compound	space group	method	result
CsSrVO4	P21/m	r²SCAN	energy above the ground-state hull 22 meV/atom; atomization energy per atom 5.46 eV/atom; theoretical density 3.97 g/cm3
Sc4SbTe2Se	P2/m	r²SCAN	ε_2^inter(0.5 eV) 23; ε_2^inter(0.75 eV) 18; ε_2^inter(1 eV) 15; ε_2^inter(1.25 eV) 11; ε_2^inter(1.5 eV) 8.6; ε_2^inter(2 eV) 7.0
Y2Ru3Pd	R-3m	r²SCAN	EFG V_zz (Pd) -10.6 ×10²¹ V/m²; η of the EFG at Pd 0.00; size of the Pd NMR quadrupolar coupling C_Q 169 MHz; highest-frequency Pd NQR line 50.6 MHz
La3Rh7Sb4	C2/m	r²SCAN	ε_2^inter(0.5 eV) 64; ε_2^inter(0.75 eV) 41; ε_2^inter(1 eV) 39; ε_2^inter(1.25 eV) 28; ε_2^inter(1.5 eV) 24; ε_2^inter(2 eV) 19
hexagonal Laves phase PrOs2	-	r²SCAN	B_0 204 GPa
PbThMo10Re2Se4S12	P-1	r²SCAN	modulus of rigidity (G) 49 GPa; elastic modulus 124 GPa
MgAgAs-type TiPtGe	-	PBEsol	min. optical phonon freq. at Γ (imag. as negative) 198.6 1/cm; average high-frequency dielectric constant 19.17; orientationally averaged refractive index in the long-wavelength limit 4.379; refractive index difference n_e − n_o 0.000
Co3Mn2Cr3O16	Cm	r2SCAN+U shifted to the HSE06 gap	calculated E_onset − E_g 0.07 eV; direct absorption edge (α = 10 μm⁻¹) 2.45 eV; direct-transition absorption coefficient α(589 nm) 1.0 per μm; photovoltaic efficiency limit of a 0.5 μm film from direct optical transitions 18.5 %
C2/m Sb2AsS2(20-1) on Pnma GeSe(100)	-	r2SCAN+rVV10	interfacial work of separation 0.46 J m-2; d_min (film–substrate) 3.55 angstrom; potential step due to the interface dipole -0.02 eV
Na2PbNpO6	P21/c	r²SCAN	electron density-of-states effective mass 3.0 m_e; N_C (300 K) 1.3e+20 cm^-3; energy separation to the next conduction band of the same spin 0.08 eV; density of states effective mass of holes 37 m_e; effective density of states for holes at T = 300 K 5.6e+21 cm^-3; valence-band separation E_v1 − E_v2 within the VBM spin channel 0.37 eV
Sc3CBi	Pm-3m	r²SCAN	6p orbital population per Bi atom (occupied states) 3.9; occupied Bi 6p band center relative to the Fermi level -3.91 eV
ordered In0.25Al0.75Bi	Cm	PBEsol	min. optical phonon freq. at Γ (imag. as negative) 24.05 1/cm